Calculated properties

r²SCAN gives Ca2AuAl in P21/m an ω_p of 3.90 eV, an rms Fermi velocity ⟨v_F²⟩^(1/2) of 4.77 ×10⁵ m/s, a figure of merit ρ_0λ of 17.5 ×10⁻¹⁶ Ω m², a lowest Drude plasma frequency of 2.28 eV, a Drude plasma energy (maximum over directions) of 5.68 eV and a ρλ product along the best axis of 9.12 ×10⁻¹⁶ Ω m².

r²SCAN predicts that ScMgPdAu in F-43m has an ω_p of 6.68 eV, an rms Fermi velocity ⟨v_F²⟩^(1/2) of 7.71 ×10⁵ m/s and a figure of merit ρ_0λ of 8.83 ×10⁻¹⁶ Ω m².